K2NbBr4Cl2 (C2/m)
functional: r2SCAN+rVV10
calculated least direct gap: 0.55 eV

TaZrScN4 (P4_122), no spin
functional: DFT-r2SCAN
calculated least direct gap: 0.95 eV

ordered Cd0.5Zn0.5Te0.5Se0.5 (Cc)
functional: GW (G0W0 from r2SCAN)
calculated least direct gap: 1.99 eV
quasiparticle weight at valence top: 0.78
quasiparticle weight at conduction bottom: 0.80
calculated band gap with spin-orbit coupling: 1.83 eV
calculated least direct gap with spin-orbit coupling: 1.83 eV

ordered CaSn0.5Ge0.5Te2 (Imma)
functional: DFT-HSE06
calculated least direct gap: 0.49 eV

Sr3SnS4 (Pmmm)
functional: DFT-HSE06
calculated least direct gap: 2.20 eV
calculated band gap with spin-orbit coupling: 1.93 eV

ordered K1.5Li0.5ZnH4 (P-3m1)
functional: DFT-HSE06
calculated least direct gap: 5.50 eV
calculated band gap with spin-orbit coupling: 5.13 eV

ordered Cs1.5K0.5SeO3 (P-3m1)
functional: DFT-HSE06
calculated least direct gap: 5.54 eV
calculated band gap with spin-orbit coupling: 5.51 eV

ordered Ge0.4375Si0.5625 (P1)
functional: DFT-r2SCAN
calculated least direct gap: 0.77 eV

ErK3Sb2O6 (P-3m1)
functional: DFT-HSE06
remark: 4f levels left out
calculated least direct gap: 4.28 eV
calculated band gap with spin-orbit coupling: 3.78 eV
calculated least direct gap with spin-orbit coupling: 4.20 eV

CdCaSrF6 (P-31c)
functional: DFT-HSE06
calculated least direct gap: 7.17 eV
calculated band gap with spin-orbit coupling: 7.16 eV

NaSc2UO6 (R3)
functional: DFT-HSE06
calculated least direct gap: 3.86 eV

ScMn3Bi4O12 (C2)
functional: DFT-HSE06
calculated least direct gap: 2.37 eV
calculated band gap with spin-orbit coupling: 2.21 eV